Computed values

DFT-r2SCAN gives C₂S₃TeY₆ (C2/m, #12) a states at the Fermi level per eV per atom of its element (Y 4d) of 0.51, a states at the Fermi level per eV per atom of its element (C 2p) of 0.061, a states at the Fermi level per eV per atom of its element (Te 5s) of 0.004, a states at the Fermi level per eV per atom of its element (Te 5p) of 0.085 and a states at the Fermi level per eV per atom of its element (S 3p) of 0.045.
DFT-r2SCAN predicts that AlCuNiTa (F4̄3m, #216) has a states at the Fermi level per eV per atom of its element (Ta 5d) of 0.78, a states at the Fermi level per eV per atom of its element (Ni 3d) of 0.51, a states at the Fermi level per eV per atom of its element (Cu 3d) of 0.069 and a states at the Fermi level per eV per atom of its element (Al 3p) of 0.18.
DFT-r2SCAN gives Ca₃GaPd₈ (R3m, #160) a states at the Fermi level per eV per atom of its element (Ca 3d) of 0.097, a states at the Fermi level per eV per atom of its element (Pd 4d) of 0.45, a states at the Fermi level per eV per atom of its element (Ga 4s) of 0.032 and a states at the Fermi level per eV per atom of its element (Ga 4p) of 0.21.
DFT-r2SCAN predicts that Nb2V3W (R-3m) has a states at the Fermi level per eV per atom of its element (Nb 4d) of 0.19, a states at the Fermi level per eV per atom of its element (V 3d) of 0.54 and a states at the Fermi level per eV per atom of its element (W 5d) of 0.12.
r2SCAN+rVV10 predicts that K2InTe2 (Cmc21) has a states at the Fermi level per eV per atom of its element (In 5s) of 0.18, a states at the Fermi level per eV per atom of its element (In 5p) of 0.080, a states at the Fermi level per eV per atom of its element (Te 5s) of 0.012 and a states at the Fermi level per eV per atom of its element (Te 5p) of 0.13.
DFT-r2SCAN predicts that Ge₂In₃IrLa₃ (P6̄2m, #189) has a states at the Fermi level per eV per atom of its element (Ge 4p) of 0.065.
DFT-r2SCAN predicts that Al₅Cu₄Fe (P4/mmm, #123) has a states at the Fermi level per eV per atom of its element (Fe 3d) of 0.33, a states at the Fermi level per eV per atom of its element (Cu 3d) of 0.048 and a states at the Fermi level per eV per atom of its element (Al 3p) of 0.13.
DFT-r2SCAN gives CaHgSn (P6₃/mmc, #194) a states at the Fermi level per eV per atom of its element (Ca 3d) of 0.14, a states at the Fermi level per eV per atom of its element (Hg 5d) of 0.013, a states at the Fermi level per eV per atom of its element (Sn 5s) of 0.023 and a states at the Fermi level per eV per atom of its element (Sn 5p) of 0.21.
DFT-r2SCAN gives CeZn₃ (Pnma, #62) a states at the Fermi level per eV per atom of its element (Ce 5d) of 1.15, a states at the Fermi level per eV per atom of its element (Ce 4f) of 1.48 and a states at the Fermi level per eV per atom of its element (Zn 3d) of 0.011.
DFT-r2SCAN gives InPdZn₁₁ (C2/m, #12) a states at the Fermi level per eV per atom of its element (Pd 4d) of 0.16, a states at the Fermi level per eV per atom of its element (Zn 3d) of 0.007, a states at the Fermi level per eV per atom of its element (In 5s) of 0.19 and a states at the Fermi level per eV per atom of its element (In 5p) of 0.25.
DFT-r2SCAN predicts that MoNb₆Ti₂ (P1̄, #2) has a states at the Fermi level per eV per atom of its element (Ti 3d) of 1.59, a states at the Fermi level per eV per atom of its element (Nb 4d) of 0.94 and a states at the Fermi level per eV per atom of its element (Mo 4d) of 0.67.
DFT-r2SCAN predicts that AlNiPt₂ (Fm3̄m, #225) has a states at the Fermi level per eV per atom of its element (Pt 5d) of 0.48, a states at the Fermi level per eV per atom of its element (Ni 3d) of 1.37 and a states at the Fermi level per eV per atom of its element (Al 3p) of 0.31.
DFT-r2SCAN gives Cu2InGa3 (P-4m2) a states at the Fermi level per eV per atom of its element (Cu 3d) of 0.084, a states at the Fermi level per eV per atom of its element (In 5s) of 0.065, a states at the Fermi level per eV per atom of its element (In 5p) of 0.26, a states at the Fermi level per eV per atom of its element (Ga 4s) of 0.082 and a states at the Fermi level per eV per atom of its element (Ga 4p) of 0.29.
r2SCAN+rVV10 predicts that Br₂ILa₂ (C2/m, #12) has a states at the Fermi level per eV per atom of its element (La 5d) of 0.79, a states at the Fermi level per eV per atom of its element (La 4f) of 0.14, a states at the Fermi level per eV per atom of its element (I 5p) of 0.044 and a states at the Fermi level per eV per atom of its element (Br 4p) of 0.028.
DFT-r2SCAN predicts that Cu4Sn2S5 (R-3m) has a states at the Fermi level per eV per atom of its element (Cu 3d) of 0.52, a states at the Fermi level per eV per atom of its element (Sn 5s) of 0.16, a states at the Fermi level per eV per atom of its element (Sn 5p) of 0.060 and a states at the Fermi level per eV per atom of its element (S 3p) of 0.53.
DFT-r2SCAN predicts that MnNi₄Pt₅ (Pmmm, #47) has a states at the Fermi level per eV per atom of its element (Mn 3d) of 0.33, a states at the Fermi level per eV per atom of its element (Ni 3d) of 1.26 and a states at the Fermi level per eV per atom of its element (Pt 5d) of 0.54.
DFT-r2SCAN gives O₇Pt₂Zn₂ (Fd3̄m, #227) a states at the Fermi level per eV per atom of its element (Zn 3d) of 0.11, a states at the Fermi level per eV per atom of its element (Pt 5d) of 0.90 and a states at the Fermi level per eV per atom of its element (O 2p) of 0.58.
DFT-r2SCAN gives Al₃Au₂Hf₂IrZr (Amm2, #38) a states at the Fermi level per eV per atom of its element (Hf 5d) of 0.71, a states at the Fermi level per eV per atom of its element (Zr 4d) of 0.74, a states at the Fermi level per eV per atom of its element (Ir 5d) of 0.28, a states at the Fermi level per eV per atom of its element (Au 5d) of 0.11 and a states at the Fermi level per eV per atom of its element (Al 3p) of 0.25.
r2SCAN+rVV10 gives CaSb (P6̄2m, #189) a states at the Fermi level per eV per atom of its element (Ca 3d) of 0.091, a states at the Fermi level per eV per atom of its element (Sb 5s) of 0.023 and a states at the Fermi level per eV per atom of its element (Sb 5p) of 0.26.
DFT-r2SCAN gives GePt₂SiY (P4/nmm, #129) a states at the Fermi level per eV per atom of its element (Y 4d) of 0.67, a states at the Fermi level per eV per atom of its element (Pt 5d) of 0.38, a states at the Fermi level per eV per atom of its element (Ge 4s) of 0.046, a states at the Fermi level per eV per atom of its element (Ge 4p) of 0.46 and a states at the Fermi level per eV per atom of its element (Si 3p) of 0.22.
r2SCAN+rVV10 predicts that BaTe₂Y (R3m, #160) has a states at the Fermi level per eV per atom of its element (Ba 5d) of 1.10, a states at the Fermi level per eV per atom of its element (Y 4d) of 1.17, a states at the Fermi level per eV per atom of its element (Te 5s) of 0.006 and a states at the Fermi level per eV per atom of its element (Te 5p) of 0.063.
DFT-r2SCAN predicts that AuBaCa (Pbca, #61) has a states at the Fermi level per eV per atom of its element (Ba 5d) of 1.13, a states at the Fermi level per eV per atom of its element (Ca 3d) of 0.53 and a states at the Fermi level per eV per atom of its element (Au 5d) of 0.038.
DFT-r2SCAN gives Ga₉Mn₁₃ (C2/m, #12) a states at the Fermi level per eV per atom of its element (Mn 3d) of 0.78, a states at the Fermi level per eV per atom of its element (Ga 4s) of 0.045 and a states at the Fermi level per eV per atom of its element (Ga 4p) of 0.29.
DFT-r2SCAN predicts that Cu₃Ga₄InY₂ (P4̄m2, #115) has a states at the Fermi level per eV per atom of its element (Y 4d) of 0.60, a states at the Fermi level per eV per atom of its element (Cu 3d) of 0.11, a states at the Fermi level per eV per atom of its element (In 5s) of 0.014, a states at the Fermi level per eV per atom of its element (In 5p) of 0.17, a states at the Fermi level per eV per atom of its element (Ga 4s) of 0.034 and a states at the Fermi level per eV per atom of its element (Ga 4p) of 0.28.
DFT-r2SCAN gives Ag5AuZn4 (C2/m) a states at the Fermi level per eV per atom of its element (Ag 4d) of 0.033, a states at the Fermi level per eV per atom of its element (Au 5d) of 0.062 and a states at the Fermi level per eV per atom of its element (Zn 3d) of 0.005.
DFT-r2SCAN gives LaFe2Al9 (P6/mmm) a states at the Fermi level per eV per atom of its element (La 5d) of 0.40, a states at the Fermi level per eV per atom of its element (La 4f) of 0.089, a states at the Fermi level per eV per atom of its element (Fe 3d) of 0.80 and a states at the Fermi level per eV per atom of its element (Al 3p) of 0.16.
DFT-r2SCAN predicts that Ga₃InLa₂Rh₄ (P4̄m2, #115) has a states at the Fermi level per eV per atom of its element (La 5d) of 0.47, a states at the Fermi level per eV per atom of its element (La 4f) of 0.067, a states at the Fermi level per eV per atom of its element (Rh 4d) of 0.34, a states at the Fermi level per eV per atom of its element (In 5s) of 0.064, a states at the Fermi level per eV per atom of its element (In 5p) of 0.43 and a states at the Fermi level per eV per atom of its element (Ga 4s) of 0.051.
DFT-r2SCAN predicts that AsAu₁₄Pd (Amm2, #38) has a states at the Fermi level per eV per atom of its element (Pd 4d) of 0.45, a states at the Fermi level per eV per atom of its element (Au 5d) of 0.10, a states at the Fermi level per eV per atom of its element (As 4s) of 0.072 and a states at the Fermi level per eV per atom of its element (As 4p) of 0.78.
DFT-r2SCAN gives Ni₄Y₂Zn₅ (Fmmm, #69) a states at the Fermi level per eV per atom of its element (Y 4d) of 0.90, a states at the Fermi level per eV per atom of its element (Ni 3d) of 0.42 and a states at the Fermi level per eV per atom of its element (Zn 3d) of 0.013.
DFT-r2SCAN predicts that S₅SbSc₆ (C2/m, #12) has a states at the Fermi level per eV per atom of its element (Sc 3d) of 0.82, a states at the Fermi level per eV per atom of its element (Sb 5s) of 0.004, a states at the Fermi level per eV per atom of its element (Sb 5p) of 0.15 and a states at the Fermi level per eV per atom of its element (S 3p) of 0.054.
DFT-r2SCAN gives Fe₂MnPt₅ (Cmmm, #65) a states at the Fermi level per eV per atom of its element (Mn 3d) of 0.24, a states at the Fermi level per eV per atom of its element (Fe 3d) of 0.97 and a states at the Fermi level per eV per atom of its element (Pt 5d) of 0.28.
DFT-r2SCAN gives Ru₂ScY (Fm3̄m, #225) a states at the Fermi level per eV per atom of its element (Y 4d) of 0.41, a states at the Fermi level per eV per atom of its element (Sc 3d) of 0.35 and a states at the Fermi level per eV per atom of its element (Ru 4d) of 0.66.